NiAl3 (C2/m) (+1% uniaxial strain along [100]) was studied in r2SCAN+rVV10, where its density of states N(E) averaged over approximately E_F ± 0.2 eV equals 0.450 states/eV per atom and its mean magnitude of the group velocity on the Fermi surface equals 6.859 10⁵ m/s.